DFT results

Q: What does r2SCAN+rVV10 give for Na<sub>3</sub>Sr<sub>2</sub>EuBiP<sub>2</sub> in Amm2?
A: The magnetisation is 0.34 T.

Task: estimate the r²SCAN result for Mg<sub>2</sub>Co in I4/mcm.
Answer: magnetisation 0.26 T and spin polarisation at Fermi level -16 %

Q: What does r2SCAN+U+rVV10 give for NaAg<sub>2</sub>MnBr<sub>6</sub> in R3?
A: The magnetisation is 0.20 T and the spin polarisation at Fermi level is 10 %.

Task: estimate the r2SCAN+U result for LiCaUF8 in I-4.
Answer: magnetisation 0.078 T

Task: estimate the r²SCAN result for CoNiPt6 in P4/mmm.
Answer: magnetisation 0.47 T and spin polarisation at Fermi level -24 %

Task: estimate the r2SCAN+U+rVV10 result for KAg<sub>2</sub>MoBr<sub>8</sub> in P-1.
Answer: magnetisation 0.087 T and spin polarisation at Fermi level 39 %

Q: What does r²SCAN give for TaFe<sub>2</sub>Ni in P4/mmm?
A: The magnetisation is 0.67 T and the spin polarisation at Fermi level is -92 %.

Task: estimate the r2SCAN+U result for PbMo(BO<sub>3</sub>)<sub>2</sub> in R-3.
Answer: magnetisation 0.19 T